Within r2SCAN+rVV10, CsAgCl3 (I4/mmm) is found to have an energy above the convex hull of 0.0 meV atom⁻¹, a cohesive energy (E_coh) of 2.99 eV/atom, a density of states at the Fermi level of 0.18 per eV per atom, a γ_bare of 2.15 mJ/(mol K²) and a density of 4.29 g cm⁻³.

Within DFT (r2SCAN), potassium sulphamate (KNH2SO3) (Pbcm) is found to have a phonon entropy at 50 K of 17.6 J/(mol K), a phonon entropy at 100 K of 51.2 J/(mol K), a phonon entropy at 200 K of 104.0 J/(mol K), a phonon entropy at 298 K of 144.0 J/(mol K), a phonon entropy at 600 K of 236.8 J/(mol K) and a phonon entropy at 1000 K of 320.0 J/(mol K).

When RhTe2 (Pa-3) is measured, the density is 8.84 g/cm³ (pyrite, polycrystal). Within DFT (r2SCAN), pyrite-type rhodium ditelluride (RhTe2) is found to have an energy above the convex hull of 37 meV atom⁻¹, a cohesive energy (E_coh) of 3.76 eV/atom, a density of states at the Fermi level of 0.66 per eV per atom, a γ_bare of 4.65 mJ/(mol K²), a density of 8.66 g cm⁻³ and a formation energy per atom including spin-orbit coupling of -0.421 eV/atom.

Sr2Au4ZnSn3 (P-4m2) was studied in DFT (r2SCAN), where its energy above the convex hull equals 7 meV atom⁻¹, its cohesive energy (E_coh) equals 3.43 eV/atom, its density of states at the Fermi level equals 0.40 per eV per atom, its γ_bare equals 9.5 mJ/(mol K²), its density equals 9.54 g cm⁻³ and its formation energy per atom including spin-orbit coupling equals -0.592 eV/atom.